## BaPdAlGa [No. 160]
DFT (PBEsol) results
remark: doubtful
ρ(300 K): 91.4 μΩ-cm

## half-Heusler CaAuBi
PBEsol + SOC results
ρ(300 K): 27.0 μΩ-cm

## ScNiSi [Pnma]
r2SCAN meta-GGA results
ρ(300 K): 37.0 μΩ-cm

## CaNi<sub>2</sub>Zn<sub>3</sub> [No. 191]
r2SCAN meta-GGA results
ρ(300 K): 17.0 μΩ-cm

## La<sub>2</sub>AlSi [No. 26]
r2SCAN meta-GGA results
ρ(300 K): 103.2 μΩ-cm

## Mo3P [I-42m]
r2SCAN meta-GGA results
ρ(300 K): 150.0 μΩ-cm

## ordered Ta<sub>0.5</sub>Nb<sub>0.5</sub>Mo [No. 123]
DFT (PBEsol) results
ρ(300 K): 4.4 μΩ-cm

## LaAuSi2 [R-3m], on the lattice of LaRhSi2
DFT (PBEsol) results
ρ(300 K): 29.7 μΩ-cm

## CaYPt2 [P4/mmm]
DFT (PBEsol) results
ρ(300 K): 6.8 μΩ-cm

## ScAl<sub>2</sub>Si<sub>2</sub> [No. 164]
DFT (PBEsol) results
ρ(300 K): 15.4 μΩ-cm

## Y<sub>3</sub>Mg<sub>7</sub>Ru [No. 194]
r2SCAN meta-GGA results
ρ(300 K): 36.0 μΩ-cm

## IrNiGeSi [No. 31]
r2SCAN meta-GGA results
ρ(300 K): 44.2 μΩ-cm

## YScB<sub>4</sub> [No. 191]
DFT (PBEsol) results
ρ(300 K): 11.0 μΩ-cm

## Ta<sub>3</sub>Mo [No. 65]
r2SCAN meta-GGA results
ρ(300 K): 13.6 μΩ-cm

## Y<sub>2</sub>AgS [No. 63]
r2SCAN meta-GGA results
ρ(300 K): 41.0 μΩ-cm

## LaIr<sub>2</sub>As<sub>2</sub> [No. 129]
r2SCAN meta-GGA results
ρ(300 K): 53.6 μΩ-cm

## ScAl<sub>2</sub>Si [No. 63]
DFT (PBEsol) results
ρ(300 K): 24.4 μΩ-cm

## CoIn3 [P42/mnm]
r2SCAN meta-GGA results
ρ(300 K): 44.0 μΩ-cm

## BaZn2 [C2/c]
r2SCAN meta-GGA results
ρ(300 K): 77.0 μΩ-cm

## Ba<sub>2</sub>PdCuP<sub>2</sub> [No. 187]
r2SCAN meta-GGA results
ρ(300 K): 32.0 μΩ-cm

## MnCu<sub>4</sub>Sn [No. 216]
DFT (PBEsol) results
ρ(300 K): 18.0 μΩ-cm

## Zr2PdCu3In2 [P-4m2]
DFT (PBEsol) results
ρ(300 K): 19.8 μΩ-cm

## LaCuAl<sub>3</sub> [No. 107], in the unit cell of LaAuAl<sub>3</sub>
r2SCAN meta-GGA results
ρ(300 K): 17.4 μΩ-cm

## TiNbRu<sub>4</sub>Al<sub>2</sub> [No. 123]
DFT (PBEsol) results
ρ(300 K): 19.2 μΩ-cm